## Ba2RuPtGa6 [R-3m]
r2SCAN results
Ba 5d projected DOS at the Fermi level (states/eV per Ba atom): 0.24
Ru 4d projected DOS at the Fermi level (states/eV per Ru atom): 1.02
Pt 5d projected DOS at the Fermi level (states/eV per Pt atom): 0.17
Ga 4s projected DOS at the Fermi level (states/eV per Ga atom): 0.027
Ga 4p projected DOS at the Fermi level (states/eV per Ga atom): 0.28

## alpha-PbO2-type ZnF$_2$, (001) surface, top layer F, then Zn
r2SCAN results
height of occupied surface states above the valence-band maximum (VBM): 0.52 eV
direction-averaged surface stress (tensile positive): 1.1 N/m

## C9H7NS [P212121]
r2SCAN+rVV10 results
S NQCC (absolute value): 26.6 MHz
highest nuclear quadrupole resonance frequency of sulfur: 13.7 MHz

## Pd$_{12}$Mn$_3$V [#123]
r2SCAN results
V$_{zz}$ at the V nucleus: -0.64 ×10²¹ V/m²
electric field gradient asymmetry η at the vanadium nucleus: 0.00
V NQCC (absolute value): 0.802 MHz
highest nuclear quadrupole resonance frequency of vanadium: 0.172 MHz

## cubic ZnTe, complex formed by substitutional N on the Te site and substitutional N on the Te site
HSE06 results
remark: a lower state of N_Te–N_Te(-1) may be missing
metastable double acceptor level (2−/−) above E$_v$: 0.54 eV
metastable double acceptor level (2−/−) below E$_c$: 1.70 eV

## CrMg$_5$S$_6$ [#12]
r2SCAN results
electron effective mass along the b axis: 4.4 mₑ
effective electron mass at 18° to the a* axis: 5.0 mₑ
effective electron mass at 18° to the c direction: 9.7 mₑ

## NbZr$_3$C$_4$ [#166]
PBEsol with the coupling to phonons results
Sommerfeld coefficient: 7.89 mJ/(mol K²)

## LaMg2Au4In [R-3m]
r2SCAN results
energy width ΔE of the hyperbolic window: 0.00 eV
mean interband ε″ (800–2500 nm): 43

## InSr [#139]
r2SCAN results
V$_{zz}$ at the In nucleus: -0.78 ×10²¹ V/m²
electric field gradient asymmetry η at the indium nucleus: 0.57
In NQCC (absolute value): 14.7 MHz
highest nuclear quadrupole resonance frequency of indium: 2.38 MHz

## Pt$_2$Nb [#71], +2% strain applied along the [010] axis
CHGNet 0.3.0 (machine-learned potential) results
strain energy E$_s$: 0.285 meV/atom
axial stress under uniaxial loading (tensile positive): 0.189 GPa

## C$_2$H$_6$N$_4$O$_4$PRb [#43]
r2SCAN+rVV10 results
ΔE$_f$: -1.00 eV atom⁻¹

## CdAg$_2$SiS$_3$Te [#8], (001)-plane biaxial strain: +2.4%
vdW-DF-cx results
effective mass of electrons: 0.14 mₑ

## Ag3UBr2Cl6 [C2/m]
r2SCAN+U results
m$_e$* (DOS): 12 mₑ
effective density of states at the conduction band edge at 300 K: 1.1e+21 cm^-3
CB1–CB2 separation within the CBM spin channel: 0.00 eV
separation between the spin-up and spin-down conduction band minima: 0.49 eV
valence-band hole effective mass: 2.3 mₑ
density of states effective mass of holes: 2.7 mₑ

## TaAs (001) [I4$_1$md]/ZrB$_{12}$ (100) [Fm-3m] interface
r2SCAN+rVV10 results
separation work: 2.45 J/m2
shortest interfacial contact distance: 2.11 Å
contact potential V$_c$: -0.50 eV

## amorphous 45SnO$_2$-23ZnO-21GeO$_2$-11SiO$_2$ (mol%)
r2SCAN+rVV10 results
remark: a learned potential made the glass
constant-volume specific heat (harmonic approximation, 100 K): 0.188 J g⁻¹ K⁻¹
constant-volume specific heat (harmonic approximation, 150 K): 0.276 J g⁻¹ K⁻¹
constant-volume specific heat (harmonic approximation, 200 K): 0.345 J g⁻¹ K⁻¹
constant-volume specific heat (harmonic approximation, 250 K): 0.398 J g⁻¹ K⁻¹
constant-volume specific heat (harmonic approximation, 300 K): 0.438 J g⁻¹ K⁻¹
constant-volume specific heat (harmonic approximation, 400 K): 0.493 J g⁻¹ K⁻¹

## NiAgSbS$_3$ [#19]
r2SCAN results
hole mass parallel to the c-axis: 1.1 mₑ
hole effective mass along a: 2.0 mₑ
hole effective mass along b: 2.1 mₑ

## TaCr$_3$Ag$_2$S$_8$ [#10]
r2SCAN results
m$_e$* (DOS): 1.7 mₑ
effective density of states at the conduction band edge at 300 K: 5.6e+19 cm^-3
CB1–CB2 separation within the CBM spin channel: 0.17 eV
valence-band hole effective mass: 0.72 mₑ
density of states effective mass of holes: 1.0 mₑ
VB effective density of states at 300 K: 2.7e+19 cm^-3

## AlHg$_2$CuS$_4$ [#121]
r2SCAN results
remark: without LO-TO splitting
highest-frequency Γ mode without LO–TO splitting: 412 cm-1

## Ni$_5$Pt$_2$Mn$_3$ [#47], (110) surface, 6.3-Å-thick slab
LDA results
density of states within about 0.2 eV of the Fermi energy: 1.400 states/eV per atom
spin polarization near E$_F$: -16.52 %
maximum local spin moment: 3.871 μB

## Cs2CeSnS4 [P2/m]
r2SCAN+rVV10 shifted to the HSE06 gap results
calculated absorption onset relative to the band gap: 0.17 eV
threshold energy for direct absorption of 10 per micrometer: 1.51 eV
ideal solar conversion efficiency of a 0.5 micron thick PV cell without phonon-assisted absorption: 23.9 %

## V$_2$Ti$_4$N$_3$S$_3$ [#15]
r2SCAN results
ΔE$_f$: -1.55 eV atom⁻¹

## ZnIn2Te2Se2 [P1]
r2SCAN and r2SCAN+rVV10 results
high-frequency relative permittivity: 7.89
ionic dielectric constant: 3.22
optical index n: 2.81
birefringence δ: 0.113
reflectivity below the band gap: 0.226
clamped-ion polarisability: 35.0 Å³ per formula unit

## In3Sn [I4/mmm], (100) surface, 4.7 Å film
HISS results
calculated band-gap energy: 0.00 eV

## CoCu$_2$SiS$_4$ [#31]
r2SCAN results
ΔE$_f$: -0.56 eV atom⁻¹